crystal & space group & system & functional & remark & result \\
\hline
monoclinic thallium copper iron bromide TlCuFeBr$_{5}$ & C2/c, monoclinic & - & r2SCAN+U+rVV10 & - & abs(m$_{spin}$) on Cu (SOC) 0.44 μB; abs(m$_{spin}$) on Fe (SOC) 3.61 μB; spin contribution to the total magnetic moment with SOC 4.99 μB per formula unit \\
Fm-3m Al(111) on P-3m1 CaO2H2(0001) & - & - & r2SCAN+rVV10 & - & shortest nearest-neighbor distance across the interface 2.63 Å; interface dipole potential 0.571 eV \\
C10H7F3N2O2S & P-1 & - & r2SCAN+rVV10 & - & volume per atom 10 Å3/atom \\
Zr$_{2}$N$_{2}$S (0001) with a NbSb$_{2}$ (10$\bar{1}$) overlayer & - & - & r2SCAN+rVV10 & - & shortest nearest-neighbor distance across the interface 2.19 Å; interface dipole potential 0.42 eV \\
tetragonal Ca$_{4}$Pd$_{3}$Bi$_{8}$ intermetallic & P$\bar{4}$m2, tetragonal & - & r2SCAN+rVV10 & - & palladium 4d occupation number per atom 9.4; mean energy of the filled palladium 4d states measured from the Fermi level -3.18 eV; bismuth 6s occupation number per atom 1.9; mean energy of the filled bismuth 6s states measured from the Fermi level -10.90 eV; bismuth 6p occupation number per atom 3.6; mean energy of the filled bismuth 6p states measured from the Fermi level -2.48 eV \\
glassy Zr$_{18.18}$Al$_{18.18}$O$_{63.64}$ & - & Ti-on-Zr substitution, mean of the individual site values & HSE & this method missed its lab check; a learned potential made the glass; only 3 of 6 sites gave a value & +1 → 0 charge transition level above the valence band top, atoms fixed in the relaxed structure of charge state +1 2.75 eV; +1 → 0 charge transition level below the conduction band bottom, atoms fixed in the relaxed structure of charge state +1 2.72 eV; -2 → -1 charge transition level above the valence band top, atoms fixed in the relaxed structure of charge state -2 3.90 eV; -2 → -1 charge transition level below the conduction band bottom, atoms fixed in the relaxed structure of charge state -2 1.42 eV \\
hexagonal ScTa$_{3}$Zr$_{2}$ intermetallic & P$\bar{6}$2m, hexagonal & - & r²SCAN & - & electronic density of states near the Fermi level (within about 0.2 eV) 1.220 states/eV per atom; intraband plasma frequency ω$_{p}$ (isotropic average) 3.598 eV; ab-plane unscreened plasma frequency 3.343 eV; c-axis Drude plasma frequency 4.059 eV; ρ$_{0λ}$ averaged over transport directions 11.46 10⁻¹⁶ Ω m²; in-plane ρλ product 13.80 10⁻¹⁶ Ω m² \\
monoclinic C$_{4}$H$_{9}$NO & P2$_{1}$/c, monoclinic & - & r2SCAN + spin-orbit coupling & - & magnitude of the valence-band spin splitting 0.00 meV; spin-splitting parameter α of the valence band 0.00 eV Å; spin splitting of the conduction band 0.00 meV; spin-splitting coefficient α for conduction electrons 0.00 eV Å \\
monoclinic potassium manganese vanadium bromide KMnVBr$_{6}$ & C2/c, monoclinic & - & r2SCAN+U+rVV10 & - & magnetization 0.29 T \\
melt-quenched amorphous W$_{80}$La$_{20}$ & - & - & r²SCAN & a learned potential made the glass; the alloy has partly unmixed; this method failed its lab check & κ$_{total}$ at room temperature 5.32 W/(m K); 300 K electronic heat conductivity λ$_{e}$ 4.93 W/(m K); lattice thermal conductivity κ$_{L}$ at room temperature 0.38 W/(m K) \\
monoclinic bismuth gallium telluride BiGaTe$_{3}$ & P2$_{1}$/m, monoclinic & - & HSE & - & computed electronic band gap 0.4 eV \\
monoclinic Ba$_{4}$Bi$_{3}$SbO$_{12}$ & C2/m, monoclinic & - & r2SCAN + spin-orbit coupling & The undoped crystal's own electrons and holes change the coefficient by 10 μV/K or more up to 10¹⁸ per cm³ at 900 K, and the second set's often at heavier doping and lower temperature too. Those values hang on the gap, and on giving electrons and holes the same relaxation time. r2SCAN usually makes a gap too narrow. HSE06 gives these bands a gap of 1.33 eV & intrinsic carrier concentration at 600 K 2e+16 cm^-3; intrinsic carrier concentration at 900 K 7.5e+17 cm^-3 \\
Ag2Mn3V3O12 & C2/c & (010) surface, ending in AgO2 (out of Ag4O4) over 2 O & r²SCAN & - & workfunction 6.1 eV \\
Ca$_{3}$AsN (100)/Si (110) & - & - & r2SCAN+rVV10 with HSE06 band edges & - & valence band lineup (film measured from the substrate) 0.417 eV; conduction band lineup (film measured from the substrate) 0.931 eV \\
triclinic indium iron fluoride InFeF$_{6}$ & P$\bar{1}$, triclinic & uniaxially strained by -1% along [11$\bar{2}$0] & PBEsol0 & - & volume per atom 14 Å3/atom \\
tetragonal sodium copper aluminum selenide NaCuAl$_{2}$Se$_{4}$ & I$\bar{4}$2m, tetragonal & - & r²SCAN & - & effective mass of holes in the a–b plane 1.8 m₀; hole effective mass along [001] 2.1 m₀ \\
triclinic thallium manganese palladium chloride TlMnPdCl$_{6}$ & P1, triclinic & - & r2SCAN+U+rVV10 & - & volume per atom 27 Å3/atom \\
CaRhIrSi2 & I-4m2 & - & r²SCAN & - & density of states at the Fermi energy including spin-orbit interaction 0.26 per eV per atom; E$_{coh}$ (SOC) 5.63 eV/atom \\
trigonal copper indium gallium oxide Cu$_{2}$InGaO$_{4}$ & P$\bar{3}$m1, trigonal & F-on-O substitution, 2d (1/3, 2/3, z) with z = 0.42, growth limit where the defect's ΔH$_{f}$ is lowest & r2SCAN with HSE06 band edges & - & energy of defect formation with the Fermi level at the gap centre 1.22 eV \\
glassy Mg$_{14.29}$Al$_{28.57}$O$_{57.14}$ & - & Sb-on-Al substitution & HSE & this method failed its lab check; a learned potential made the glass & standard deviation of the (+2/+1) charge transition level above the VBM across sites 0.56 eV; standard deviation of the (+1/0) charge transition level above the VBM across sites 0.43 eV; standard deviation of the (+2/0) charge transition level above the VBM across sites 0.48 eV \\
tetragonal iron nickel germanide Fe$_{2}$Ni$_{9}$Ge & P4/mmm, tetragonal & - & r2SCAN+rVV10 & - & net spin moment 1.0 Bohr magnetons per atom \\
hexagonal SrPd$_{2}$Ga$_{3}$ intermetallic & P6/mmm, hexagonal & - & WC & - & electronic density of states near the Fermi level (within about 0.2 eV) 0.566 states/eV per atom \\
AlPSb (56.25% Sb)/InAlAs (31.25% In) on AlAs$_{0.6875}$Sb$_{0.3125}$(001) & - & - & HSE06 + spin-orbit coupling & - & conduction band lineup (second layer measured from the first layer) 0.108 eV; valence band lineup (first layer measured from the second layer) 0.337 eV; computed band gap of the first layer 1.393 eV; computed band gap of the second layer 1.838 eV \\
Ti$_{3}$Be/a-Al$_{2}$O$_{3}$ & - & - & r²SCAN & a learned potential made the glass & Φ$_{m}$,vac (separated metal slab) 3.569 eV; work of separation with slabs frozen at the interface geometry 3.977 J/m2 \\
monoclinic lutetium monosilicate (Lu$_{2}$SiO$_{5}$) & P2$_{1}$/c, monoclinic & W-on-Lu substitution (site 2 of 2), 1/8 substitution & mBEEF & doubtful: it includes the strain energy of another functional's geometry & substitution energy E$_{sub}$ 8.6 eV \\
Y4CuAg3Sn2 & Cm & - & HISS & doubtful: the cell and its end members may not have kept one structure & mixing enthalpy with respect to Cmmm Y$_{2}$Cu$_{2}$Sn and Cmmm Y$_{2}$Ag$_{2}$Sn 8.068 meV per atom \\
HgTeCl & P-1 & - & r2SCAN+D3(BJ)+SOC & - & m$_{e}$* 0.21 m₀ \\
hexagonal Sc$_{6}$NiIn$_{2}$ intermetallic & P$\bar{6}$2m, hexagonal & - & r²SCAN & - & volume scaling exponent of the magnetic moment -0.15; bulk modulus −V(∂P/∂V) 72.4 GPa \\
orthorhombic Ag$_{2}$GeTeS$_{2}$ & Imm2, orthorhombic & (010) surface, terminated by Ag over S, from the bulk band edges & HSE & - & valence band maximum below the vacuum level 5.6 eV \\
tetragonal Y$_{3}$TiRu$_{4}$ intermetallic & P4/mmm, tetragonal & - & r²SCAN & - & volume per atom 18 Å3/atom \\
CaPd3Al & Cm & - & r²SCAN & - & unscreened Drude plasma frequency ħω_p 3.93 eV; unscreened plasma energy (minimum over polarisation directions) 3.33 eV; ħω of the lowest plasmon 9.92 eV; quasi-static Q$_{LSPR}$ (−ε$_{1}$/ε$_{2}$) at 633 nm 0.32; percentage of solar radiation absorbed by an opaque slab 41 %; daylight transmittance of a 10 nm film 32 % \\
wurtz-stannite AgCd$_{2}$GaSe$_{4}$ & - & - & r2SCAN + spin-orbit coupling & The undoped crystal's own electrons and holes change the coefficient by 10 μV/K or more up to 10¹⁸ per cm³ at 900 K, and the second set's often at heavier doping and lower temperature too. Those values hang on the gap, and on giving electrons and holes the same relaxation time. r2SCAN usually makes a gap too narrow. HSE06 gives these bands a gap of 1.46 eV & intrinsic σ/τ along the a axis at 600 K 0.00031 ×10¹⁸ per Ω m s; intrinsic σ/τ along the a axis at 900 K 0.014 ×10¹⁸ per Ω m s; intrinsic σ/τ along b at 600 K 0.00035 ×10¹⁸ per Ω m s; intrinsic σ/τ along b at 900 K 0.015 ×10¹⁸ per Ω m s; σ$_{c}$/τ (undoped, 600 K) 0.00035 ×10¹⁸ per Ω m s; σ$_{c}$/τ (undoped, 900 K) 0.015 ×10¹⁸ per Ω m s \\